Simulation summary

Compound; Symmetry; Method; Result; lab value
W₂CoNi₆; C2/m; r2SCAN; "E_hull 97 meV per atom; cohesive energy 5.36 eV atom⁻¹; electronic density of states at the Fermi level N(EF) 0.76 per eV per atom; Sommerfeld constant without mass enhancement 16.20 mJ/(mol K²); ρ_calc 12.44 g/cc; SOC-corrected formation energy 0.041 eV atom⁻¹"; -
TiVZn₆; P6̄m2; r2SCAN; "E_hull 34 meV per atom; cohesive energy 2.41 eV atom⁻¹; electronic density of states at the Fermi level N(EF) 0.48 per eV per atom; Sommerfeld constant without mass enhancement 8.96 mJ/(mol K²); ρ_calc 7.15 g/cc"; -
PdPtBi₆; R3̄; r²SCAN+rVV10; "E_hull 82 meV per atom; cohesive energy 3.33 eV atom⁻¹; electronic density of states at the Fermi level N(EF) 0.50 per eV per atom; Sommerfeld constant without mass enhancement 9.44 mJ/(mol K²); ρ_calc 11.77 g/cc; SOC-corrected formation energy -0.062 eV atom⁻¹"; -
SrIr₂Sn₂; P4/nmm; r2SCAN; "E_hull 0.0 meV per atom; cohesive energy 5.04 eV atom⁻¹; electronic density of states at the Fermi level N(EF) 0.47 per eV per atom; Sommerfeld constant without mass enhancement 5.50 mJ/(mol K²); ρ_calc 10.6 g/cc; SOC-corrected formation energy -0.504 eV atom⁻¹"; -
IrPd₄Pt₄; I4/mmm; r2SCAN; "E_hull 66 meV per atom; cohesive energy 5.11 eV atom⁻¹; electronic density of states at the Fermi level N(EF) 1.39 per eV per atom; Sommerfeld constant without mass enhancement 29.43 mJ/(mol K²); ρ_calc 17.16 g/cc; SOC-corrected formation energy 0.024 eV atom⁻¹"; -
Fe₅Pd₂Pt₅; C2/m; r2SCAN; "E_hull 66 meV per atom; cohesive energy 5.23 eV atom⁻¹; electronic density of states at the Fermi level N(EF) 0.57 per eV per atom; Sommerfeld constant without mass enhancement 16.1 mJ/(mol K²); ρ_calc 14.32 g/cc; SOC-corrected formation energy -0.219 eV atom⁻¹"; -
ZrCr₆P₄; P6̄m2; r2SCAN; "E_hull 30 meV per atom; cohesive energy 4.24 eV atom⁻¹; electronic density of states at the Fermi level N(EF) 0.44 per eV per atom; Sommerfeld constant without mass enhancement 11.3 mJ/(mol K²); ρ_calc 5.95 g/cc"; -
MgPdCu4; F-43m; r2SCAN; "E_hull 67 meV per atom; cohesive energy 3.74 eV atom⁻¹; electronic density of states at the Fermi level N(EF) 0.33 per eV per atom; Sommerfeld constant without mass enhancement 4.74 mJ/(mol K²); ρ_calc 8.08 g/cc"; -
FePdO₄; I4₁md; r²SCAN+U; "E_hull 95 meV per atom; electronic density of states at the Fermi level N(EF) 0.23 per eV per atom; Sommerfeld constant without mass enhancement 3.30 mJ/(mol K²); ρ_calc 6.10 g/cc"; -
USnTe; P4/nmm; r²SCAN+rVV10; "E_hull 0.0 meV per atom; cohesive energy 4.74 eV atom⁻¹; electronic density of states at the Fermi level N(EF) 0.94 per eV per atom; Sommerfeld constant without mass enhancement 6.66 mJ/(mol K²); ρ_calc 9.47 g/cc; SOC-corrected formation energy -0.739 eV atom⁻¹"; density = 9.7 g/cm³ (tetragonal, calculated from X-ray cell)
Zn₅Al; P4/mmm; r2SCAN; "E_hull 32 meV per atom; cohesive energy 1.79 eV atom⁻¹; electronic density of states at the Fermi level N(EF) 0.25 per eV per atom; Sommerfeld constant without mass enhancement 3.60 mJ/(mol K²); ρ_calc 6.69 g/cc"; -
YRhIrGa2; I-4m2; r2SCAN; "E_hull 13 meV per atom; cohesive energy 5.32 eV atom⁻¹; electronic density of states at the Fermi level N(EF) 0.40 per eV per atom; Sommerfeld constant without mass enhancement 4.75 mJ/(mol K²); ρ_calc 9.84 g/cc; SOC-corrected formation energy -0.837 eV atom⁻¹"; -
Ba₂Pd₄PtSn₃; P4̄m2; r2SCAN; "E_hull 96 meV per atom; cohesive energy 4.25 eV atom⁻¹; electronic density of states at the Fermi level N(EF) 0.61 per eV per atom; Sommerfeld constant without mass enhancement 14.3 mJ/(mol K²); ρ_calc 8.81 g/cc; SOC-corrected formation energy -0.647 eV atom⁻¹"; -
MnAu6Zn; C2/m; r2SCAN; "E_hull 19 meV per atom; cohesive energy 3.33 eV atom⁻¹; electronic density of states at the Fermi level N(EF) 0.32 per eV per atom; Sommerfeld constant without mass enhancement 6.08 mJ/(mol K²); ρ_calc 16.06 g/cc; SOC-corrected formation energy -0.184 eV atom⁻¹"; -
Ba2NiPt4Sb3; P-4m2; r2SCAN; "E_hull 60 meV per atom; cohesive energy 4.65 eV atom⁻¹; electronic density of states at the Fermi level N(EF) 0.46 per eV per atom; Sommerfeld constant without mass enhancement 10.9 mJ/(mol K²); ρ_calc 10.63 g/cc; SOC-corrected formation energy -0.717 eV atom⁻¹"; -
Mg₁₄HfBi; P6̄m2; r2SCAN; "E_hull 78 meV per atom; cohesive energy 2.02 eV atom⁻¹; electronic density of states at the Fermi level N(EF) 0.51 per eV per atom; Sommerfeld constant without mass enhancement 19.2 mJ/(mol K²); ρ_calc 3.32 g/cc; SOC-corrected formation energy 0.024 eV atom⁻¹"; -